{"compound": "Au3VSSe3", "space_group": "R3m", "method": "HSE12s", "unit cell volume (hexagonal axes) [Å³]": 655.4, "number of formula units Z": 3, "volume per atom [Å³]": 27.31}
{"compound": "Co2MoTa", "space_group": "Cmmm", "method": "PBEsol", "conventional cell volume (Z = 2) [Å³]": 104.4}
{"compound": "B4MoNi2Ta3", "space_group": "Cm", "method": "r2SCAN", "unit cell volume [Å³]": 215.8, "number of formula units Z": 2}
{"compound": "Ru2Si", "space_group": "P63/mmc", "method": "PBEsol", "cell volume V [Å³]": 77.97, "number of formula units Z": 2, "volume per atom [Å³]": 13.00}
{"compound": "In4GaAs5", "space_group": "I-4", "method": "PBEsol", "volume of the unit cell [Å³]": 539.8, "number of atoms in the cell": 20, "volume per atom [Å³]": 26.99}
{"compound": "CCo2LaNi", "space_group": "P4/mmm", "method": "PBEsol", "cell volume [Å³]": 62.23, "number of atoms in the cell": 5, "volume per atom [Å³]": 12.45}
{"compound": "Ti2Sn", "space_group": "I4/mmm", "method": "N12", "volume of the conventional unit cell [Å³]": 106.5, "number of formula units Z": 2}
{"compound": "Au2SiTe3", "space_group": "Cm", "method": "PBEsol", "conventional cell volume (Z = 4) [Å³]": 702.4}
{"compound": "Hf3InTi2", "space_group": "Cmmm", "method": "r2SCAN+D3(BJ)", "unit cell volume (Z = 2) [Å³]": 240.3}
{"compound": "cubic K3Bi", "space_group": "Fm-3m", "method": "MACE-MPA-0 (machine-learned potential)", "volume of the conventional unit cell [Å³]": 641.9, "number of atoms in the cell": 16}
{"compound": "PSb3Sn2Zn2", "space_group": "C2", "method": "PET-OMAD-S (machine-learned potential)", "volume of the unit cell [Å³]": 455.2, "number of atoms in the cell": 16}
{"compound": "Au7Pd2", "space_group": "P-31m", "method": "r2SCAN", "volume of the conventional unit cell (9 atoms) [Å³]": 152.2}
{"compound": "Pt2Sn2Y", "space_group": "P2_1/m", "method": "r2SCAN", "cell volume (Z = 2) [Å³]": 225.4, "volume per atom [Å³]": 22.54}
{"compound": "HgMg2Se3", "space_group": "Cc", "method": "r2SCAN", "unit cell volume (24 atoms) [Å³]": 652.8, "volume per atom [Å³]": 27.20}
{"compound": "AlAsSiSe", "space_group": "P3m1", "method": "rev-vdW-DF2", "volume of the unit cell (Z = 1) [Å³]": 96.74}
{"compound": "HfSe3Sr", "space_group": "P4mm", "method": "SevenNet-l3i5+D3(BJ) (machine-learned potential)", "unit-cell volume [Å³]": 139.4, "number of atoms in the cell": 5}
{"compound": "SrGa3Al", "space_group": "I4mm", "method": "PET-OMAD-S (machine-learned potential)", "cell volume V [Å³]": 208.3, "number of atoms in the cell": 10}
{"compound": "Mg4ZnSeTe4", "space_group": "Cm", "method": "HSE06", "unit cell volume [Å³]": 624.4, "number of formula units Z": 2}
{"compound": "AgCu2P2", "space_group": "P2_1/c", "method": "r2SCAN+rVV10", "cell volume V (Z = 8) [Å³]": 600.8}
{"compound": "Hf2Ni9Sn", "space_group": "P4/mmm", "method": "r2SCAN", "unit cell volume [Å³]": 150.8, "number of atoms in the cell": 12}
{"compound": "löllingite-type As2Ru", "method": "optB88-vdW", "conventional cell volume [Å³]": 103.7, "number of formula units Z": 2, "volume per atom [Å³]": 17.28}
{"compound": "CuOSY", "space_group": "R3m", "method": "PBEsol", "cell volume V (hexagonal axes) [Å³]": 189.3, "number of atoms in the cell": 12}
{"compound": "NbO5Ta", "space_group": "Pmc2_1", "method": "PBEsol", "unit cell volume [Å³]": 242.1, "number of formula units Z": 2}
{"compound": "Al6AsN5", "space_group": "P31m", "method": "HSE06", "cell volume V [Å³]": 142.3, "number of atoms in the cell": 12}